DFT results

crystal	symmetry	theory	per-axis rms displacement of Mn atoms from equilibrium at 298 K [angstrom]	per-axis rms displacement of Zr atoms from equilibrium at 298 K [angstrom]	per-axis rms displacement of Sn atoms from equilibrium at 298 K [angstrom]	per-axis rms displacement of O atoms from equilibrium at 298 K [angstrom]
MnZrSnO6	P42nm	r2SCAN+U	0.053	0.064	0.056	0.074